Computed values

Q: What does DFT (r2SCAN) give for Zr7Cu10 [Cmce]?
A: The calculated energy gap is 0.00 eV.

Task: estimate the DFT (r2SCAN) result for CaMg2WO6 [R3, rhombohedral].
Answer: powder SHG coefficient 2.60 pm/V, d_max for E(2ω) ∥ E(ω) 3.37 pm/V and Miller δ 0.115 pm/V

Q: What does r²SCAN+rVV10 give for Rb2MnTiS4 [Fddd, orthorhombic]?
A: The ⟨V_Bader⟩(Rb) is 29.5 Å3, the ⟨V_Bader⟩(Mn) is 13.4 Å3, the ⟨V_Bader⟩(Ti) is 10.1 Å3 and the ⟨V_Bader⟩(S) is 35.9 Å3.

Q: What does r²SCAN+rVV10 give for Nb5Te4(100) on Sr3SiO(100) (remark: this method failed a lab check: work of separation)?
A: The interfacial work of separation is 0.54 J/m².

Task: estimate the r²SCAN+rVV10 shifted to the HSE06 gap result for TlCaVO4 [P21/m, monoclinic].
Answer: index of refraction along b at a wavelength of 589 nm 1.99, n (λ = 589 nm, E at 3° to c) 2.05 and refractive index n for 589 nm light polarised nearly normal to the b–c plane 2.06

Q: What does DFT (r2SCAN) give for CuH4P2O6 [P21/c]?
A: The nearest-neighbour bond length d(H–O) is 1.00 Å, the nearest-neighbour bond length d(H–P) is 1.39 Å, the nearest-neighbour bond length d(P–O) is 1.51 Å and the nearest-neighbour bond length d(Cu–O) is 1.92 Å.

Q: What does r²SCAN with HSE06 band edges give for a F_O center in CaY2ZrO6 [R3, rhombohedral] (crystallographic site 9b, atomic coordinates (0.06, 0.67, 0.27)) (remark: further charges may be stable)?
A: The charge-state transition level (+/0) referenced to the VBM is 5.22 eV and the charge-state transition level (+/0) under the CBM is 1.01 eV.

Task: estimate the r²SCAN+rVV10 with HSE06 band edges result for a V_H center in C2H9BKN [P21/c, monoclinic] (4e (0.1, 0.54, 0.23)) (remark: further charges may be stable).
Answer: charge-state transition level (+/0) referenced to the VBM 2.43 eV, charge-state transition level (+/0) under the CBM 2.59 eV, charge-state transition level (0/-) referenced to the VBM 4.46 eV and charge-state transition level (0/-) under the CBM 0.56 eV

Q: What does DFT (r2SCAN) give for Sr2Ca3O5 [C2/m]?
A: The cell volume per atom is 15.2 Å³/atom.

Task: estimate the hybrid DFT (HSE06) result for MgAl2GeO6 [R3, rhombohedral].
Answer: calculated minimum direct band gap 6.569 eV

Q: What does r²SCAN+rVV10 give for Na3PoS2 [Ibam]?
A: The volume-specific absorption cross-section σ_abs/V of a small sphere in H₂O (400–700 nm) is 14 μm²/μm³ and the volume-specific absorption cross-section σ_abs/V of a small sphere in H₂O (700–1350 nm) is 8.1 μm²/μm³.

Q: What does MACE-MPA-0 (machine-learned potential) give for SrCo2SiGe [I4mm]?
A: The C44 is 52.43 GPa, the ν_VRH is 0.217, the longitudinal acoustic velocity (polycrystalline average) is 4.436 km/s, the S-wave velocity of the polycrystalline material is 2.668 km/s and the ΘD (elastic) is 339.5 K.

Task: estimate the r²SCAN shifted to the HSE06 gap result for Cu3SnP7 [P21/m, monoclinic].
Answer: calculated absorption onset energy minus bandgap 0.41 eV, direct absorption onset at α = 10 μm⁻¹ 1.90 eV, coefficient of direct absorption for 589 nm light 31 per μm and ideal solar cell efficiency for a 0.5 μm thick absorber with direct absorption only 21.9 %

Task: estimate the DFT (r2SCAN) result for Sr2CaZn [Imm2].
Answer: plasma energy ħω_p 2.25 eV, RMS Fermi velocity 2.93 ×10⁵ m/s, ρ·λ 32.9 ×10⁻¹⁶ Ω m², lowest plasma frequency ωp 1.44 eV, maximum plasma frequency 3.05 eV and ρλ along the most favorable axis 22.2 ×10⁻¹⁶ Ω m²

Task: estimate the diffusion Monte Carlo on cohesion (with LDA's fixed nodes, against r²SCAN) result for BaMgF4 [Cmc21].
Answer: cohesive energy correction ΔE_coh from diffusion quantum Monte Carlo -0.06 eV atom⁻¹

Task: estimate the DFT (r2SCAN) result for AcAg2Ge2 [I4/mmm, tetragonal].
Answer: cell volume per atom 22.0 Å³/atom

Q: What does DFT (r2SCAN) give for Cu2BeBr4 [I-42m, tetragonal]?
A: The valence-band hole effective mass within the ab plane is 2.0 m_e and the hole effective mass along c is 3.5 m_e.

Task: estimate the DFT (r2SCAN) result for an excess electron self-trapped as a small polaron in Zn2TaN3 [Cmc21, orthorhombic] (remark: no self-trapped carrier was found).
Answer: energy gain of the trapped state over the delocalized state 0.00 eV

Task: estimate the r²SCAN+rVV10 shifted to the HSE06 gap result for Cs3KSe2 [P-4m2, tetragonal].
Answer: calculated absorption onset energy minus bandgap 0.64 eV, direct absorption onset at α = 10 μm⁻¹ 3.62 eV, coefficient of direct absorption for 589 nm light 0.00 per μm and ideal solar cell efficiency for a 0.5 μm thick absorber with direct absorption only 2.1 %

Task: estimate the DFT (r2SCAN) result for BaLaSi2 [Cmcm, orthorhombic].
Answer: cell volume per atom 29.6 Å³/atom

Q: What does DFT (r2SCAN) give for a LaAu4Ge2(151) slab [Cmmm, orthorhombic]?
A: The E_vac − EF is 4.41 eV.

Task: estimate the r²SCAN with HSE06 band edges result for a Co_Be center in Be5Te3Se2 [I-4m2, tetragonal] (4e (0, 0, 0.2)) (remark: further charges may be stable).
Answer: PL FWHM (300 K, hole capture, initial charge -1) 0.26 eV

Task: estimate the DFT (r2SCAN) result for Mg2Zn3 [Fdd2, orthorhombic].
Answer: cell volume per atom 17.5 Å³/atom

Task: estimate the r²SCAN+rVV10 result for C4H14N2O6P2Zn2 [P21/c].
Answer: valence-band separation Ev1 − Ev2 0.00 eV

Task: estimate the DFT (r2SCAN) result for a Ni_Pt center (site 2 of 3) in Ti4CoPt3Si4 [Pm, monoclinic] (1 out of 6).
Answer: a 6.266 Å, b-axis length 3.733 Å, length of lattice vector c 7.199 Å, avg. dopant–NN distance (4 neighbors) 2.284 Å and ΔV/V (per-atom volumes) -1.611 %

Q: What does DFT (r2SCAN) give for tin-119 Mössbauer spectra of Li2Cr2SnO6 [Cmce, orthorhombic]?
A: The Sn isomer shift relative to CaSnO3 or SnO2 is 0.37 mm/s, the quadrupole splitting ΔEQ of Sn is 1.07 mm/s, the EFG tensor eigenvalue Vzz for Sn is -11.9 ×10²¹ V/m² and the EFG asymmetry parameter η at the Sn site is 0.76.

Q: What does DFT (r2SCAN) give for ScMg4Pd15 [P4/mmm, tetragonal]?
A: The unscreened Drude plasma energy is 4.86 eV, the smallest eigenvalue of the unscreened plasma frequency tensor is 4.49 eV, the −ε1/ε2 at 633 nm is 0.04, the solar absorptance of an opaque sample is 36 %, the T_vis of a 10 nm film is 23 % and the width of the hyperbolic region is 0.00 eV.

Task: estimate the DFT (r2SCAN) result for SrIrIn2 [Cmcm, orthorhombic].
Answer: L* value 75, CIE a* 3, yellowness (b*) 3 and chroma in the CIE L*a*b* colour space 4

Task: estimate the r²SCAN shifted to the HSE06 gap result for Cu4TiTe4 [I-42m, tetragonal].
Answer: long-wavelength limit of the optical refractive index n∞ 3.33, electronic dielectric constant 11.1, real part of the complex refractive index at 589 nm 5.07, zero-frequency electronic birefringence Δn(0) 0.046, 589 nm birefringence 0.353 and direct absorption onset at α = 1 μm⁻¹ 1.91 eV

Q: What does r²SCAN with HSE06 band edges give for a V_Zn center in CdZn7Se8 [F-43m, cubic] (crystallographic site 4b, atomic coordinates (0.5, 0.5, 0.5))?
A: The PL band width W(300 K) for electron capture by the -1 state is 0.34 eV.

Task: estimate the r²SCAN with spin–orbit coupling result for CaRhIn4 [Pmma, orthorhombic] (remark: The undoped crystal's own electrons and holes change the coefficient by 10 μV/K or more up to 10²¹ per cm³ at 300 K, up to 10²¹ at 600 K and up to 10²¹ at 900 K, and the second set's often at heavier doping and lower temperature too. Those values, of which some even have their sign reversed, hang on the overlap, and on giving electrons and holes the same relaxation time. HSE06 gives these bands no gap).
Answer: intrinsic electrical conductivity in the a direction divided by the relaxation time at room temperature 160 ×10¹⁸ per Ω m s, intrinsic electrical conductivity in the a direction divided by the relaxation time at 600 K 170 ×10¹⁸ per Ω m s, intrinsic electrical conductivity in the a direction divided by the relaxation time at 900 K 170 ×10¹⁸ per Ω m s, σbb/τ at zero doping and T = 300 K 390 ×10¹⁸ per Ω m s, σbb/τ at zero doping and T = 600 K 390 ×10¹⁸ per Ω m s and σbb/τ at zero doping and T = 900 K 380 ×10¹⁸ per Ω m s

Task: estimate the DFT-LDA result for Sn3As2S6 [P-3].
Answer: ΔEf -0.33 eV atom⁻¹